- In4CuNi [P4/mmm, No. 123]: rMS-RPBEl volume of the unit cell 121.3 Å³, number of formula units Z 1
- Ba5O4(OH)2 [P-3m1]: r2SCAN+rVV10 volume of the unit cell 245.3 Å³, number of atoms in the cell 13, volume per atom 18.87 Å³
- rocksalt LiF: PBE0 volume of the unit cell 64.40 Å³, number of formula units Z 4
- NbTaLi2S6 [R3, No. 146]: AM05 volume of the unit cell (hexagonal axes) 578.5 Å³, number of formula units Z 3
- HgLiP [F-43m, No. 216]: PET-MAD-S 1.6+D3(BJ) (machine-learned potential) volume of the unit cell 222.5 Å³, number of atoms in the cell 12, volume per atom 18.54 Å³
- Al6YCa [P4/mmm, No. 123]: DFT (r2SCAN) volume of the unit cell (8 atoms) 154.2 Å³
- Ti3B2 [P4/mbm, No. 127]: DFT (r2SCAN) volume of the unit cell (Z = 2) 118.3 Å³
- TaCuO3 [C2/m, No. 12]: MACE-MPA-0 (machine-learned potential) volume of the unit cell (Z = 8) 583.2 Å³